Simulation summary

BaSnF4 (space group P4/nmm)
functional: PBE+D3(BJ)
conventional cell volume (Z = 2): 211.1 Å³

LaAuAl₃ (space group No. 107)
functional: PET-OMat-S (machine-learned potential)
conventional cell volume (Z = 2): 210.5 Å³

SnPbSi6C4Ge4 (space group Amm2)
functional: PET-OMAD-S (machine-learned potential)
conventional cell volume: 538.7 Å³
number of formula units Z: 2

Cr₂C (space group No. 166)
functional: GGA-PBEsol
conventional cell volume (hexagonal axes): 85.51 Å³
number of atoms in the cell: 9

L12 PtNi₃ (space group No. 221)
functional: LDA
conventional cell volume (4 atoms): 45.26 Å³
volume per atom: 11.31 Å³

CuCd₂GaTe₄ (space group No. 121)
functional: SCAN+rVV10
conventional cell volume (Z = 2): 486.6 Å³

Pd₃TeSe₅ (space group No. 156)
functional: r²SCAN+D3(BJ)
conventional cell volume: 183.7 Å³
number of formula units Z: 1
volume per atom: 20.42 Å³

FeSb₂ (space group No. 58)
functional: GGA-PBEsol
conventional cell volume (6 atoms): 115.8 Å³
volume per atom: 19.29 Å³

CaIn2Sb (space group P4/mmm)
functional: r²SCAN+SOC
conventional cell volume (4 atoms): 108.3 Å³

AgVO2(OH)2 (space group C2/c)
functional: r²SCAN+rVV10
conventional cell volume: 335.7 Å³
number of formula units Z: 4
volume per atom: 10.49 Å³

alpha-RbN₃
functional: r²SCANh
conventional cell volume: 297.4 Å³
number of formula units Z: 4

L12 ZrIr3 (space group Pm-3m)
functional: GGA-PBEsol
conventional cell volume (Z = 1): 60.80 Å³
volume per atom: 15.20 Å³